Within DFT-PBEsol, Al3 Co4 Si1 (R3) is found to have a theoretical E_g of 0.00 eV.

Ba2Pd3AuIn4 (P-4m2) was studied in DFT-r2SCAN, where its avg. Bader vol. (Ba) equals 26.9 Å³, its avg. Bader vol. (Pd) equals 26.0 Å³, its avg. Bader vol. (Au) equals 27.1 Å³ and its avg. Bader vol. (In) equals 23.1 Å³.

Within DFT-r2SCAN, Pd3 S4 (Fd-3m) (remark: metallic, and in good metals electrons carry most of the heat) is found to have a K/μ of 3.99, a P-wave velocity V_P of 5.08 km/s, a transverse sound velocity of 2.20 km/s, an average sound velocity of 2.49 km/s, a Debye temperature (Θ_D) of 282 K and a theoretical minimum κ_L of 0.77 W/m·K.

Ta2NiSe6 (C2/m) was studied in r2SCAN+rVV10, where its DOS at the Fermi level (SOC included) equals 0.18 per eV per atom.

Within DFT-r2SCAN, SrAg3Au8 (R3m) is found to have a Fermi-level density of states of 0.23 per eV per atom.

Within GW (G0W0@r2SCAN), ordered AgGaSe0.5S0.5Te (C2) (+1% biaxial strain parallel to (001), zero out-of-plane strain) is found to have a theoretical direct band gap of 1.400 eV.

Within r2SCAN and r2SCAN+rVV10, Ge1 In1 La1 S4 (P21) is found to have a static k value of 16.9.

Within DFT-PBEsol, Bi1 S6 Sb1 Y2 (Pm) is found to have an isotropic aggregate V_S of 2.437 km/s and an elastic Debye temperature θ_D of 285.5 K.

Within DFT-r2SCAN, Al1 As1 Ca1 O1 (P63mc) is found to have an elastic stiffness constant C11 of 148 GPa, an elastic stiffness constant C12 of 48.4 GPa, an elastic stiffness constant C13 of 40.9 GPa, an elastic stiffness constant C33 of 116 GPa and an elastic stiffness constant C44 of 43.7 GPa.

ZrPtS3Te (P3m1) (+1% biaxial strain in the (0001) plane, other dimensions held) was studied in DFT (LDA), where its N(E) within ~0.2 eV of E_F equals 0.229 states/eV per atom, its strain-induced change in total energy equals 1.799 meV/atom and its mean in-plane stress σ_∥ (positive = tensile) equals 1.596 GPa.

indium phosphate (C2221) was studied in r2SCAN+SOC, where its valence-band spin splitting Δ_v equals 1 meV and its spin-splitting energy ΔE (CB) equals 0.00 meV.

Within a study of an altermagnet's splitting in HSE06 (with r2SCAN's k-mesh correction), Sr2LuRuO6 double perovskite (remark: from a coarse k-mesh) is found to have a HSE06 mean altermagnetic band splitting of 0.017 eV.

Within r2SCAN+rVV10, In1 S6 Sb3 (Cmc21) is found to have a D_calc of 4.28 g/cm3, an energy above the lowest-energy combination of other phases of 107 meV/atom and an E_coh of 3.28 eV per atom.

Within DFT-r2SCAN, YTi2Rh4Al (R-3m) is found to have a formation energy per atom of -0.87 eV per atom.

Cs3 O8 Rb2 (C2/m) was studied in DFT-HSE06, where its theoretical band gap in one spin channel equals 4.75 eV.

Within r2SCAN+rVV10, Br6 Ce1 Tl2 (R-3) is found to have a depth of the monolayer conduction band minimum below the vacuum level of 5.91 eV, a single-layer thickness (outermost atoms, center to center) of 3.13 angstrom, a monolayer strain on release from the crystal of -0.2 %, an interlayer spacing in the crystal of 5.95 angstrom and a minimum interlayer atom–atom distance of 3.68 angstrom.

Within DFT (LDA), Cu8 Pd1 (I4/mmm) (uniaxial strain ∥ [001]: +2.4%, transverse dimensions constant) (remark: doubtful: the k-mesh, or the interpolation on it, may be too coarse) is found to have a N(E) within ~0.2 eV of E_F of 0.283 states/eV per atom.

Bi1 F6 N1 O2 (Cmmm) was studied in r2SCAN+rVV10, where its electron effective mass m* equals 0.99 m_e.

Hf6 Pt1 Sn1 (P3) was studied in PET-MAD-S 1.6 (machine-learned potential), where its formation energy per atom equals -0.38 eV per atom.

Within DFT-r2SCAN, Mg2 Zn1 (Pnma) is found to have a n(Zn 3d) per atom summed over filled states of 10 and a band center ε_3d − E_F of occupied Zn states of -7.63 eV.

Within DFT-r2SCAN, B7 W1 Y3 (Cmcm) is found to have a L* of 71, a CIELAB a* (+ red, − green) of -1, a CIE 1976 b* coordinate of 2 and a C* of 2.

ZrTiCoPd (P4mm) was studied in r2SCAN+SOC, where its orbital magnetic moment of cobalt with spins along the a axis equals 0.042 μB and its orbital magnetic moment of palladium with spins along the a axis equals 0.006 μB.

Within r2SCAN and r2SCAN+rVV10, SrCaMgSbAs (Cmc21) is found to have a static k value of 15.7.

Within r2SCAN+SOC, ThCr2Si2-type SmCo2P2 (uniaxial [001] strain of -0.8%) (remark: doubtful: the cells may be in different spin or electronic states, so their differences needn't come from the stated change) is found to have a N(E) within ~0.2 eV of E_F of 0.906 states/eV per atom, a largest on-site spin moment of 5.131 μB and a largest absolute orbital contribution to an atom's magnetic moment of 0.690 μB.